First-principles data

r2SCAN meta-GGA predicts that Pd3Mo (space group I4/mmm, #139) has a μ0M of 0.12 T and a degree of spin polarisation at the Fermi energy of 13 %.